Calculated properties

When A15 Nb3Te is calculated with DFT-r2SCAN, the mean atoms-in-molecules (AIM) charge on Nb is 0.39 e and the mean atoms-in-molecules (AIM) charge on Te is -1.17 e.
We ran r2SCAN+U+rVV10 on CsKCo2Br8 (space group P-1) and found that its enthalpy of formation is -0.92 eV/atom.
We ran DFT-PBEsol on Fr5Br2I3 (space group C2/m) and found that its incompressibility is 11 GPa.
When C12H8Cl2CuN4 (space group P2_1/c) is calculated with r2SCAN+rVV10, the n(H 1s) per atom summed over filled states is 0.7, the occupied H 1s band center relative to the valence band maximum is -6.49 eV, the n(Cl 3p) per atom summed over filled states is 5.6 and the occupied Cl 3p band center relative to the valence band maximum is -1.78 eV.
We ran DFT-r2SCAN on NbVFe6 (space group P-6m2) (remark: doubtful: it relaxed to a cell whose proportions differ from the given one's by over 8%) and found that its lowest optical-branch frequency at the BZ center (negative for an imaginary mode) is -86.31 cm^-1.
When Fe2CoPd9 (space group P4/mmm) (+6.75% shear strain between [001] and [100]) is calculated with optPBE-vdW, the magnetic moment is 0.95 μB/atom.
We ran DFT-r2SCAN on Mn2Co4GaAl (space group P4/mmm) and found that its ħω_p (intraband, unscreened) is 2.79 eV, its lowest plasmon excitation energy is 17.13 eV, its absorptance averaged over the solar spectrum in the opaque limit is 48 %, its luminous transmittance T_lum for a 10 nm thin film is 22 %, its hyperbolic window width is 0.00 eV and its avg. Im ε_inter for λ from 800 to 2500 nm is 27.
When Ti2MnRh2CuGa2 (space group P-4m2) is calculated with DFT-r2SCAN (remark: metallic, and in good metals electrons carry most of the heat), the electronic thermal conductivity LσT at 300 K (Wiedemann–Franz) is 30 W m⁻¹ K⁻¹, the bulk/shear modulus ratio is 2.22, the longitudinal speed of sound is 6.03 km/s, the transverse speed of sound is 3.20 km/s, the average sound velocity is 3.58 km/s, the θD is 448 K and the lower limit of lattice thermal conductivity is 1.2 W m⁻¹ K⁻¹.
When the (001) surface of La8CoRuRh2 (space group P2/m) (ending in half a plane of Rh over 2 La) is calculated with DFT-r2SCAN, the outward shift δz of outer Rh atoms with respect to mid-slab is -0.42 Å.
Measurements on ZnTa2O6 (Pbcn) find a band gap of 4.36 eV. When orthorhombic zinc tantalate is calculated with DFT-HSE06, the calculated bandgap is 4.69 eV.
We ran r2SCAN+rVV10 on Tl2AgGdI6 (space group P-3) and found that its hull distance is 28 meV per atom, its atomization energy per atom is 3.05 eV/atom, its crystallographic density Dx is 5.93 g/cm3 and its ΔEf with SOC is -0.919 eV/atom.
We ran DFT-HSE06 on a random alloy of Mo0.048Sn0.952S2 (space group P-3m1) and found that its calculated bandgap is 1.26 eV.
We ran r2SCAN+rVV10 on Rb2HgPtBr6 (space group Fm-3m) and found that its average atomic basin volume of rubidium from Bader analysis is 30.9 Å³, its average atomic basin volume of mercury from Bader analysis is 24.3 Å³, its average atomic basin volume of platinum from Bader analysis is 17.2 Å³ and its average atomic basin volume of bromine from Bader analysis is 35.5 Å³.
When RbTaSi3O9 (space group P-6c2) is calculated with DFT-HSE06, the calculated minimum direct energy gap is 6.03 eV, the calculated energy gap including spin-orbit interaction is 5.91 eV and the calculated smallest same-k valence-to-conduction gap with SOC is 5.92 eV.
We ran r2SCAN+rVV10 on Rb2CeSc2S6 (space group C2/m) and found that its energy spacing of the two uppermost valence bands is 0.00 eV.
When BaCrNiAs2 (space group I-4m2) (ε_biax = +3.6% in the (100) plane) is calculated with PET-OMat-S (machine-learned potential) (remark: without LO-TO splitting), the top zone-centre optical mode is 267 cm^-1.
We ran DFT-r2SCAN on a substitutional Ga impurity at the Sn site (GaSn) in In3Sn (space group I4/mmm) (1 out of 8) and found that its unit cell dimension a is 4.704 Å, its lattice parameter c is 9.522 Å, its mean distance between the dopant and its 12 nearest neighbours is 3.287 Å and its atomic volume change ΔΩ/Ω0 is -1.073 %.
We ran DFT-r2SCAN on a (121)-oriented surface of Cu4Ge (space group I4/m) (top layer Cu4Ge, then Cu4Ge) and found that its outward shift δz of outer Cu atoms with respect to mid-slab is -0.03 Å and its outward shift δz of outer Ge atoms with respect to mid-slab is 0.12 Å.
We ran DFT-r2SCAN on a (100)-oriented surface of Ba2CaSeO6 (space group Fm-3m) and found that its surface energy per unit area is 0.98 J/m^2.
When Ti3InAl2 (space group P4/mmm) is calculated with DFT-r2SCAN, the R(450 nm) is 48 %, the R(550 nm) is 49 %, the R(633 nm) is 50 % and the R(650 nm) is 50 %.
We ran r2SCAN+rVV10 on Li3AmBr6 (space group C2) and found that its saturation magnetization is 0.27 T.
When CaGaF5 (space group C2/c) is calculated with r2SCAN shifted to the HSE06 gap, the direct absorption edge (α = 1 μm⁻¹) is 8.84 eV, the calculated onset–gap separation (E_onset − E_gap) is 0.38 eV, the direct absorption edge (α = 10 μm⁻¹) is 9.52 eV, the α at 589 nm (direct transitions only) is 0.00 per μm and the η_max of an ideal 0.5 μm thick solar cell (direct transitions only) is 0.0 %.
When Pm5Re2O12 (space group C2/m) is calculated with DFT-r2SCAN, the atomic volume is 14.2 Å^3/atom.
When AgNi3Al4 (space group Cmmm) is calculated with DFT-PBEsol, the room-temperature resistivity is 9.3 micro-ohm cm.